crystal  symmetry  method  result
Ba$_2$LaAg$_2$ intermetallic  P4/mmm  r2SCAN  unit cell volume 196.9 Å³; number of formula units Z 1; volume per atom 39.39 Å³
GaPSSe$_3$  P1  r²SCAN-L  cell volume V (Z = 1) 154.3 Å³; volume per atom 25.72 Å³